Computed values

a film of tetragonal BaSe₃ (100) on orthorhombic GeS (100) was studied in r2SCAN+rVV10, where its W_sep equals 0.339 J/m2, its shortest nearest-neighbor distance across the interface equals 2.94 angstrom and its interfacial dipole equals -0.226 eV.
Hf2Mo (space group Cmcm) (+2% uniaxial strain along [010]) was studied in HSE06, where its lowest q = 0 optical phonon frequency ν_opt (minus sign if imaginary) equals 73.14 cm⁻¹.
Within r2SCAN, Ba₃MgGeN₄ (space group Pnna, no. 52) is found to have a magnitude of e²qQ/h at the Ge site of 16.6 MHz and a highest NQR transition frequency for Ge of 2.74 MHz.
Within r2SCAN+rVV10, a film of cubic BaMoO₃ (111) on trigonal GeO₂ (101̄0) is found to have a shortest nearest-neighbor distance across the interface of 1.96 angstrom and an interfacial dipole of -1.36 eV.
Within r2SCAN+rVV10 with HSE06 band edges, hexagonal Tl (0001) on top of rhombohedral LaSb₅O₁₂ (101̄1) (remark: this method failed a lab check: a barrier's change between two metals on one substrate) is found to have a barrier height Φ_Bn of 1.22 eV and a barrier height Φ_Bp of 3.49 eV.
ScMoO4Cl (space group P4/nmm) was studied in r2SCAN, where its ΔH_f equals -2.63 eV atom⁻¹.
Ti₄W₃Al (space group Pmmm, no. 47) was studied in MACE-MPA-0 (machine-learned potential), where its atomic volume equals 16.0 Å³ per atom.
Within r2SCAN, TaNb₁₁Si₁₁B (space group Amm2, no. 38) is found to have a ΔH_f of -0.60 eV atom⁻¹.
Within r2SCAN, Mg₈Rh₄B (space group Fd3̄m, no. 227) is found to have a vibrational free energy F_vib at T = 50 K of 39 meV per atom, a vibrational free energy F_vib at T = 100 K of 36 meV per atom, a vibrational free energy F_vib at T = 200 K of 20 meV per atom, a vibrational free energy F_vib at T = 298 K of -6 meV per atom, a vibrational free energy F_vib at T = 600 K of -127 meV per atom and a vibrational free energy F_vib at T = 1000 K of -345 meV per atom.
Sc6InGa2 (space group Immm) was studied in r2SCAN, where its Ga–Ga nearest-neighbor distance equals 2.46 angstrom, its nearest-neighbour bond length d(Sc–Ga) equals 2.67 angstrom and its nearest-neighbour bond length d(Sc–In) equals 3.01 angstrom.
Ca₃PuO₆ (space group R3̄, no. 148) was studied in r2SCAN+U, where its nearest-neighbour bond length d(Pu–O) equals 2.06 angstrom and its nearest-neighbour bond length d(Ca–O) equals 2.30 angstrom.
Within r2SCAN, Hf₂TiRh₃ (space group Immm, no. 71) is found to have a rigidity modulus of 68.5 GPa, an elastic modulus (E) of 184 GPa, a Poisson's ratio σ of 0.34, a mass density of 11.8 g/cm3, an incompressibility K of 192 GPa and a universal anisotropy index A^U of 0.56.
Within HSE06+D3, KMgP (space group P4/nmm, no. 129) is found to have a magnetic moment per atom of 0.00 μ_B/atom.
Ni2As2O7 (space group P1) was studied in r2SCAN+U shifted to the HSE06 gap, where its n(589 nm) at 35° from the b axis equals 1.88, its 589 nm refractive index for polarization 17° off the c-axis equals 1.90 and its n (λ = 589 nm, E at 24° to a) equals 1.91.
NpIr2B2C (space group I4/mmm) was studied in r2SCAN, where its lightness in the CIE L*a*b* color space equals 75, its redness (a*) equals 2, its b* (CIELAB color) equals -2 and its CIELAB chroma C* equals 3.
Cs₃In₂Cl₉ (space group R3̄c, no. 167) was studied in r2SCAN+rVV10, where its nearest-neighbour bond length d(In–Cl) equals 2.44 angstrom and its nearest-neighbour bond length d(Cs–Cl) equals 3.61 angstrom.